Q: What does rev-vdW-DF2 give for PbGeO₂ [P4mm]?
A: The volume of the unit cell is 66.04 Å³ and the number of formula units Z is 1.

Task: estimate the r2SCAN meta-GGA result for MgCu2Se2 [P-4m2].
Answer: volume of the conventional unit cell 97.95 Å³, number of atoms in the cell 5 and volume per atom 19.59 Å³

Task: estimate the GFN1-xTB (tight binding) result for GaAl₃As₃Sb [Imm2].
Answer: cell volume 732.8 Å³ and number of formula units Z 4

Task: estimate the HSE06 hybrid DFT result for CaBi₂O₄ [C2/m].
Answer: cell volume V 245.2 Å³ and number of formula units Z 2